According to DFT-r2SCAN, BaPtSn3 (I4mm) has an upper limit of the phonon spectrum of 178 cm^-1, a mean vibrational frequency of 103 cm^-1, a Debye temperature from the mean phonon frequency of 198 K, a largest frequency gap in the phonon band structure of 0 cm^-1, a zero-point vibrational energy (ZPVE) of 19.2 meV/atom and a constant-volume specific heat (Cv, 298 K) of 0.177 J/g·K.
According to r²SCAN+rVV10, Nd2TeS2 (P-3m1) has an upper limit of the phonon spectrum of 310 cm^-1, a maximum ω_LO(Γ) of 310 cm^-1, a mean vibrational frequency of 156 cm^-1, a Debye temperature from the mean phonon frequency of 300 K, a largest frequency gap in the phonon band structure of 50 cm^-1 and a zero-point vibrational energy (ZPVE) of 29.1 meV/atom.
At the DFT-r2SCAN level, Au3AsS3 (R3c) shows an upper limit of the phonon spectrum of 372 cm^-1, a mean vibrational frequency of 176 cm^-1, a Debye temperature from the mean phonon frequency of 338 K, a largest frequency gap in the phonon band structure of 99 cm^-1, a zero-point vibrational energy (ZPVE) of 32.8 meV/atom and a constant-volume specific heat (Cv, 298 K) of 0.210 J/g·K.
At the DFT-r2SCAN level, rhombohedral Sc4SeS2 (No. 166) shows an upper limit of the phonon spectrum of 346 cm^-1, a mean vibrational frequency of 212 cm^-1, a Debye temperature from the mean phonon frequency of 406 K, a largest frequency gap in the phonon band structure of 81 cm^-1, a zero-point vibrational energy (ZPVE) of 39.4 meV/atom and a constant-volume specific heat (Cv, 298 K) of 0.491 J/g·K.
At the DFT-r2SCAN level, orthorhombic SrSi6 (No. 63) shows an upper limit of the phonon spectrum of 436 cm^-1, a mean vibrational frequency of 254 cm^-1, a Debye temperature from the mean phonon frequency of 486 K, a largest frequency gap in the phonon band structure of 11 cm^-1, a zero-point vibrational energy (ZPVE) of 47.2 meV/atom and a constant-volume specific heat (Cv, 298 K) of 0.591 J/g·K.
According to DFT-r2SCAN, AgAl3As2Se2 (P-4m2) has an upper limit of the phonon spectrum of 405 cm^-1, a maximum ω_LO(Γ) of 405 cm^-1, a mean vibrational frequency of 204 cm^-1, a Debye temperature from the mean phonon frequency of 391 K, a largest frequency gap in the phonon band structure of 99 cm^-1 and a zero-point vibrational energy (ZPVE) of 37.9 meV/atom.
At the DFT-r2SCAN level, post-perovskite CaRhO3 (remark: may be too low, without LO-TO splitting) shows an upper limit of the phonon spectrum of 625 cm^-1.
At the DFT-r2SCAN level, BaVN2 (Cmce) shows an upper limit of the phonon spectrum of 844 cm^-1, a mean vibrational frequency of 337 cm^-1, a Debye temperature from the mean phonon frequency of 647 K, a largest frequency gap in the phonon band structure of 88 cm^-1, a zero-point vibrational energy (ZPVE) of 62.7 meV/atom and a constant-volume specific heat (Cv, 298 K) of 0.358 J/g·K.
According to DFT-r2SCAN, tetragonal La2Cu2O5 (No. 84) has an upper limit of the phonon spectrum of 570 cm^-1, a mean vibrational frequency of 286 cm^-1, a Debye temperature from the mean phonon frequency of 548 K, a largest frequency gap in the phonon band structure of 0 cm^-1, a zero-point vibrational energy (ZPVE) of 53.1 meV/atom and a constant-volume specific heat (Cv, 298 K) of 0.387 J/g·K.
At the DFT-r2SCAN level, trigonal HgAsO3 (No. 162) shows an upper limit of the phonon spectrum of 762 cm^-1, a maximum ω_LO(Γ) of 754 cm^-1, a mean vibrational frequency of 378 cm^-1, a Debye temperature from the mean phonon frequency of 724 K, a largest frequency gap in the phonon band structure of 37 cm^-1 and a zero-point vibrational energy (ZPVE) of 70.2 meV/atom.
According to r²SCAN+rVV10, MgHg3Te4 (P-43m) has an upper limit of the phonon spectrum of 258 cm^-1, a maximum ω_LO(Γ) of 256 cm^-1, a mean vibrational frequency of 103 cm^-1, a Debye temperature from the mean phonon frequency of 197 K, a largest frequency gap in the phonon band structure of 102 cm^-1 and a zero-point vibrational energy (ZPVE) of 19.1 meV/atom.
According to r²SCAN+rVV10, monoclinic GeBr2F10 (No. 14) has an upper limit of the phonon spectrum of 731 cm^-1, a maximum ω_LO(Γ) of 731 cm^-1, a mean vibrational frequency of 292 cm^-1, a Debye temperature from the mean phonon frequency of 561 K, a largest frequency gap in the phonon band structure of 39 cm^-1 and a zero-point vibrational energy (ZPVE) of 54.4 meV/atom.
According to DFT-r2SCAN, hexagonal BaMnH9 (No. 194) has an upper limit of the phonon spectrum of 2093 cm^-1, a maximum ω_LO(Γ) of 2091 cm^-1, a mean vibrational frequency of 942 cm^-1, a Debye temperature from the mean phonon frequency of 1808 K, a largest frequency gap in the phonon band structure of 806 cm^-1 and a zero-point vibrational energy (ZPVE) of 175.3 meV/atom.
At the r²SCAN+rVV10 level, trigonal Nb3ICl7 (No. 156) shows an upper limit of the phonon spectrum of 376 cm^-1, a maximum ω_LO(Γ) of 375 cm^-1, a mean vibrational frequency of 201 cm^-1, a Debye temperature from the mean phonon frequency of 386 K and a zero-point vibrational energy (ZPVE) of 37.5 meV/atom.
At the DFT-r2SCAN level, Rb2NaGaF6 (Fm-3m) shows an upper limit of the phonon spectrum of 531 cm^-1, a mean vibrational frequency of 230 cm^-1, a Debye temperature from the mean phonon frequency of 441 K, a largest frequency gap in the phonon band structure of 39 cm^-1, a zero-point vibrational energy (ZPVE) of 42.7 meV/atom and a constant-volume specific heat (Cv, 298 K) of 0.583 J/g·K.
At the DFT-r2SCAN level, monoclinic Ti4GeSi3 (No. 11) (remark: may be too low, without LO-TO splitting) shows an upper limit of the phonon spectrum of 464 cm^-1.
At the r²SCAN+rVV10 level, tetragonal AuI (No. 138) shows an upper limit of the phonon spectrum of 200 cm^-1, a mean vibrational frequency of 80 cm^-1, a Debye temperature from the mean phonon frequency of 154 K, a largest frequency gap in the phonon band structure of 18 cm^-1, a zero-point vibrational energy (ZPVE) of 15.0 meV/atom and a constant-volume specific heat (Cv, 298 K) of 0.151 J/g·K.
At the r²SCAN+U level, monoclinic Ca2FePdO6 (No. 12) (remark: has imaginary modes; may be too low, without LO-TO splitting) shows an upper limit of the phonon spectrum of 654 cm^-1.
According to DFT-r2SCAN, Co3Ni (P63/mmc) has an upper limit of the phonon spectrum of 311 cm^-1, a mean vibrational frequency of 216 cm^-1, a Debye temperature from the mean phonon frequency of 415 K, a largest frequency gap in the phonon band structure of 0 cm^-1, a zero-point vibrational energy (ZPVE) of 40.2 meV/atom and a constant-volume specific heat (Cv, 298 K) of 0.385 J/g·K.
At the DFT-r2SCAN level, alpha-Na2PtO3 shows an upper limit of the phonon spectrum of 606 cm^-1, a maximum ω_LO(Γ) of 606 cm^-1, a mean vibrational frequency of 340 cm^-1, a Debye temperature from the mean phonon frequency of 652 K, a largest frequency gap in the phonon band structure of 61 cm^-1 and a zero-point vibrational energy (ZPVE) of 63.2 meV/atom.
At the DFT-r2SCAN level, trigonal MgZnO2 (No. 156) shows an upper limit of the phonon spectrum of 666 cm^-1, a maximum ω_LO(Γ) of 666 cm^-1, a mean vibrational frequency of 361 cm^-1, a Debye temperature from the mean phonon frequency of 693 K, a largest frequency gap in the phonon band structure of 0 cm^-1 and a zero-point vibrational energy (ZPVE) of 67.2 meV/atom.
According to DFT-r2SCAN, orthorhombic PbTm2S4 (No. 62) has an upper limit of the phonon spectrum of 344 cm^-1, a maximum ω_LO(Γ) of 344 cm^-1, a mean vibrational frequency of 164 cm^-1, a Debye temperature from the mean phonon frequency of 315 K, a largest frequency gap in the phonon band structure of 0 cm^-1 and a zero-point vibrational energy (ZPVE) of 30.5 meV/atom.
At the DFT-r2SCAN level, trigonal BaSbAsO6 (No. 149) shows an upper limit of the phonon spectrum of 721 cm^-1, a maximum ω_LO(Γ) of 721 cm^-1, a mean vibrational frequency of 387 cm^-1, a Debye temperature from the mean phonon frequency of 743 K, a largest frequency gap in the phonon band structure of 49 cm^-1 and a zero-point vibrational energy (ZPVE) of 72.1 meV/atom.
At the DFT-r2SCAN level, Rb3NaRu2O8 (P-3m1) shows an upper limit of the phonon spectrum of 888 cm^-1 and a maximum ω_LO(Γ) of 886 cm^-1.
At the DFT-r2SCAN level, monoclinic Gd5Ru2O12 (No. 12) shows an upper limit of the phonon spectrum of 716 cm^-1, a mean vibrational frequency of 328 cm^-1, a Debye temperature from the mean phonon frequency of 630 K, a largest frequency gap in the phonon band structure of 0 cm^-1, a zero-point vibrational energy (ZPVE) of 61.0 meV/atom and a constant-volume specific heat (Cv, 298 K) of 0.318 J/g·K.
According to DFT-r2SCAN, monoclinic CuAuF6 (No. 14) has an upper limit of the phonon spectrum of 587 cm^-1, a maximum ω_LO(Γ) of 587 cm^-1, a mean vibrational frequency of 258 cm^-1, a Debye temperature from the mean phonon frequency of 495 K, a largest frequency gap in the phonon band structure of 0 cm^-1 and a zero-point vibrational energy (ZPVE) of 48.0 meV/atom.
At the DFT-r2SCAN level, trigonal Li2CeP2 (No. 164) shows an upper limit of the phonon spectrum of 411 cm^-1, a maximum ω_LO(Γ) of 410 cm^-1, a mean vibrational frequency of 244 cm^-1, a Debye temperature from the mean phonon frequency of 468 K, a largest frequency gap in the phonon band structure of 13 cm^-1 and a zero-point vibrational energy (ZPVE) of 45.4 meV/atom.
At the DFT-r2SCAN level, rhombohedral Ga2(SeO4)3 (No. 148) shows an upper limit of the phonon spectrum of 1009 cm^-1, a maximum ω_LO(Γ) of 1009 cm^-1, a mean vibrational frequency of 416 cm^-1, a Debye temperature from the mean phonon frequency of 797 K, a largest frequency gap in the phonon band structure of 317 cm^-1 and a zero-point vibrational energy (ZPVE) of 77.3 meV/atom.
According to DFT-r2SCAN, monoclinic CuPdP2O7 (No. 15) has an upper limit of the phonon spectrum of 1236 cm^-1, a maximum ω_LO(Γ) of 1232 cm^-1, a mean vibrational frequency of 490 cm^-1, a Debye temperature from the mean phonon frequency of 940 K, a largest frequency gap in the phonon band structure of 133 cm^-1 and a zero-point vibrational energy (ZPVE) of 91.1 meV/atom.
At the r²SCAN+rVV10 level, Ca4Bi2O (I4/mmm) shows an upper limit of the phonon spectrum of 410 cm^-1, a maximum ω_LO(Γ) of 374 cm^-1, a mean vibrational frequency of 161 cm^-1, a Debye temperature from the mean phonon frequency of 309 K, a largest frequency gap in the phonon band structure of 0 cm^-1 and a zero-point vibrational energy (ZPVE) of 30.0 meV/atom.
At the DFT-r2SCAN level, Ag2CrO4 (Pnma) shows an upper limit of the phonon spectrum of 911 cm^-1, a maximum ω_LO(Γ) of 911 cm^-1, a mean vibrational frequency of 312 cm^-1, a Debye temperature from the mean phonon frequency of 599 K, a largest frequency gap in the phonon band structure of 387 cm^-1 and a zero-point vibrational energy (ZPVE) of 58.1 meV/atom.
At the r²SCAN+rVV10 level, monoclinic Sb4Te3Se3 (No. 8) (remark: may be too low, without LO-TO splitting) shows an upper limit of the phonon spectrum of 192 cm^-1.